Simulation summary

Task: estimate the DFT-PBEsol result for Ba2CaRuSe6 (I4/m) (+1.2% biaxial strain in the (001) plane).
Answer: net moment 0.07 μB/atom

Q: What does DFT-r2SCAN give for NbMn2P12 (C2/c)?
A: The energy of formation is -0.39 eV/atom.